Calculated properties

Formula  Symmetry  Theory  Result
FeCu5Ga3Sn  Cmcm  DFT-PBE  unit cell volume 599.6 Å³; number of atoms in the cell 40
Zr2CrN  R-3m  SevenNet-0 (machine-learned potential)  unit cell volume (hexagonal axes) 195.8 Å³; number of formula units Z 3
KTl3In2Cl6  C2/m  r2SCAN+rVV10  unit cell volume 759.1 Å³; number of formula units Z 2
Tm2MgGe2  P4/mbm  DFT (r2SCAN)  unit cell volume (Z = 2) 213.2 Å³; volume per atom 21.32 Å³
Cr3TiTe8  R-3m  r2SCAN+rVV10  unit cell volume (hexagonal axes) 971.3 Å³; number of formula units Z 3; volume per atom 26.98 Å³
cubic niobium carbide  -  DFT (LDA)  unit cell volume 86.68 Å³; number of formula units Z 4
cubic zirconium nitride  -  AM05  unit cell volume (Z = 4) 94.75 Å³
NbMoAs2  P3m1  hybrid DFT (HSE06)  unit cell volume 131.8 Å³; number of formula units Z 2; volume per atom 16.48 Å³